First-principles data

Q: What does GGA-PBEsol give for BaPdZn2 (No. 166)?
A: The D(E) averaged from about 0.2 eV below to about 0.2 eV above EF is 0.608 states/eV per atom, the mean carrier speed at the Fermi energy is 4.882 10⁵ m/s, the arithmetic mean of the Voigt and Reuss shear moduli is 16.48 GPa, the modulus of elasticity (Hill average) is 44.92 GPa, the elastic stiffness constant C11 is 111.2 GPa and the elastic stiffness constant C12 is 56.50 GPa.